Formula & Symmetry & Case & Theory & Remark & Result \\
\hline
NbRhNi$_2$ & No. 123 & - & HSE & - & wavenumber of the lowest-lying optical phonon at the Brillouin zone centre (negative if imaginary) 131.4 cm^-1 \\
CdI2-type NiO$_2$ & - & +3.6% [1$\bar{1}$00]/[0001] shear strain & DFT-LDA & doubtful: it relaxed to a cell whose proportions differ from the given one's by over 8% & wavenumber of the lowest-lying optical phonon at the Brillouin zone centre (negative if imaginary) 511.4 cm^-1 \\
Zn$_4$S$_3$Te & No. 160 & under uniaxial strain of -1.5% in the [0001] direction & GGA-PBEsol & - & wavenumber of the lowest-lying optical phonon at the Brillouin zone centre (negative if imaginary) 38.42 cm^-1 \\
Sc$_3$ZnC & No. 221 & - & r²SCAN & - & wavenumber of the lowest-lying optical phonon at the Brillouin zone centre (negative if imaginary) 117.7 cm^-1 \\
CoCu$_3$ & No. 139 & - & GGA-PBEsol & - & wavenumber of the lowest-lying optical phonon at the Brillouin zone centre (negative if imaginary) 190.0 cm^-1 \\
Zr$_2$TiS$_3$Se$_3$ & No. 146 & - & r²SCAN+rVV10 & - & wavenumber of the lowest-lying optical phonon at the Brillouin zone centre (negative if imaginary) 65.96 cm^-1 \\
BaZnCd & No. 12 & - & PET-OMat-S (machine-learned potential) & - & wavenumber of the lowest-lying optical phonon at the Brillouin zone centre (negative if imaginary) 33.89 cm^-1 \\
Zn$_2$Pb$_2$SeS$_3$ & No. 6 & - & SevenNet-0 (machine-learned potential) & - & wavenumber of the lowest-lying optical phonon at the Brillouin zone centre (negative if imaginary) 31.18 cm^-1 \\
SrPtZn & P-6m2 & - & PET-OMAD-S (machine-learned potential) & - & wavenumber of the lowest-lying optical phonon at the Brillouin zone centre (negative if imaginary) 84.59 cm^-1 \\
MgPb$_2$SnSe$_4$ & No. 12 & P = 3 GPa & optB88-vdW & - & wavenumber of the lowest-lying optical phonon at the Brillouin zone centre (negative if imaginary) 53.54 cm^-1 \\
stannite Cu$_2$ZnSiTe$_4$ & - & - & BLYP+D3(BJ)-ATM & - & wavenumber of the lowest-lying optical phonon at the Brillouin zone centre (negative if imaginary) 47.24 cm^-1 \\
YAgZnAl$_2$ & No. 107 & - & HSE12s & - & wavenumber of the lowest-lying optical phonon at the Brillouin zone centre (negative if imaginary) 96.03 cm^-1 \\
K$_2$H$_2$Te & No. 15 & - & MACE-MPA-0 (machine-learned potential) & - & wavenumber of the lowest-lying optical phonon at the Brillouin zone centre (negative if imaginary) -211.5 cm^-1 \\
Hg3S2Se & Imm2 & on the lattice of Cd3S2Se & r²SCAN & - & wavenumber of the lowest-lying optical phonon at the Brillouin zone centre (negative if imaginary) 15.26 cm^-1 \\
TmCsTe$_2$ & No. 166 & - & MACE-MPA-0 (machine-learned potential) & - & wavenumber of the lowest-lying optical phonon at the Brillouin zone centre (negative if imaginary) 45.33 cm^-1 \\
AgSn$_2$Te$_3$ & No. 71 & under uniaxial strain of +2% in the [010] direction & PET-MAD-S 1.6 (machine-learned potential) & - & wavenumber of the lowest-lying optical phonon at the Brillouin zone centre (negative if imaginary) -35.56 cm^-1 \\
GaAlPSb & P-4m2 & at 4.5 GPa & GGA-PBEsol & - & wavenumber of the lowest-lying optical phonon at the Brillouin zone centre (negative if imaginary) 49.52 cm^-1; κ$_l$,avg (300 K) 17.93 W/mK; κ$_L$ (⊥ c, 300 K) 20.72 W/mK; c-axis lattice thermal conductivity at 300 K 12.36 W/mK; mean phonon thermal conductivity κ$_{ph}$ at 300 K, excluding phonon-isotope scattering 18.29 W/mK \\
Sn$_3$GeO$_8$ & No. 115 & P = 10 GPa & r²SCAN+D3(BJ)-ATM & - & wavenumber of the lowest-lying optical phonon at the Brillouin zone centre (negative if imaginary) 44.47 cm^-1; direction-averaged optical dielectric constant 3.638; long-wavelength refractive index n$_∞$ averaged over polarisation directions 1.907; signed birefringence (n$_ε$ − n$_ω$) 0.019 \\
SiGe9 & I-4m2 & - & HSE & - & wavenumber of the lowest-lying optical phonon at the Brillouin zone centre (negative if imaginary) 67.38 cm^-1 \\
Ga$_4$Te$_3$Se & No. 6 & - & r²SCAN+D3(BJ) & - & wavenumber of the lowest-lying optical phonon at the Brillouin zone centre (negative if imaginary) 49.85 cm^-1 \\
KYO$_2$ & No. 194 & - & r²SCAN+D3(BJ)-ATM & - & wavenumber of the lowest-lying optical phonon at the Brillouin zone centre (negative if imaginary) 55.04 cm^-1; direction-averaged optical dielectric constant 3.349; long-wavelength refractive index n$_∞$ averaged over polarisation directions 1.830; signed birefringence (n$_ε$ − n$_ω$) -0.133 \\
Hf$_5$Al$_2$ & No. 12 & P = 6 GPa & r²SCAN & - & wavenumber of the lowest-lying optical phonon at the Brillouin zone centre (negative if imaginary) 91.18 cm^-1 \\
Pt$_5$In & No. 189 & - & HSEsol & - & wavenumber of the lowest-lying optical phonon at the Brillouin zone centre (negative if imaginary) 50.51 cm^-1 \\
Mg$_3$Zn$_2$Te$_5$ & No. 119 & under uniaxial strain of +0.75% in the [001] direction & r²SCAN & - & wavenumber of the lowest-lying optical phonon at the Brillouin zone centre (negative if imaginary) 35.16 cm^-1; direction-averaged optical dielectric constant 5.973; long-wavelength refractive index n$_∞$ averaged over polarisation directions 2.444; signed birefringence (n$_ε$ − n$_ω$) -0.031 \\
Be$_3$CdZn$_2$Te$_6$ & No. 156 & - & r²SCAN & - & wavenumber of the lowest-lying optical phonon at the Brillouin zone centre (negative if imaginary) 25.68 cm^-1; κ$_l$,avg (300 K) 7.659 W/mK; κ$_L$ (⊥ c, 300 K) 9.600 W/mK; mean phonon thermal conductivity κ$_{ph}$ at 300 K, excluding phonon-isotope scattering 8.083 W/mK \\
KNaZn$_2$P$_2$ & No. 99 & - & HSE & - & wavenumber of the lowest-lying optical phonon at the Brillouin zone centre (negative if imaginary) 107.5 cm^-1 \\
MgSc$_2$SiO$_6$ & No. 148 & - & r²SCAN & - & wavenumber of the lowest-lying optical phonon at the Brillouin zone centre (negative if imaginary) 215.5 cm^-1; direction-averaged optical dielectric constant 3.959; long-wavelength refractive index n$_∞$ averaged over polarisation directions 1.990; signed birefringence (n$_ε$ − n$_ω$) -0.086 \\
SrFeIrSe6 & P312 & - & HSE & doubtful & wavenumber of the lowest-lying optical phonon at the Brillouin zone centre (negative if imaginary) -28.99 cm^-1 \\
Mg$_4$Li$_3$Ge & No. 166 & - & PET-MAD-S 1.6 (machine-learned potential) & - & wavenumber of the lowest-lying optical phonon at the Brillouin zone centre (negative if imaginary) 89.14 cm^-1 \\
ZnIn2SiP4 & I-42m & - & MACE-MPA-0+D3(BJ) (machine-learned potential) & - & wavenumber of the lowest-lying optical phonon at the Brillouin zone centre (negative if imaginary) 73.26 cm^-1 \\
Ba$_2$PbF$_6$ & No. 71 & - & GGA-PBEsol & - & wavenumber of the lowest-lying optical phonon at the Brillouin zone centre (negative if imaginary) 39.70 cm^-1; direction-averaged optical dielectric constant 2.720; long-wavelength refractive index n$_∞$ averaged over polarisation directions 1.649 \\
Ta2CrFe & P4/mmm & - & r²SCAN & - & wavenumber of the lowest-lying optical phonon at the Brillouin zone centre (negative if imaginary) 97.87 cm^-1 \\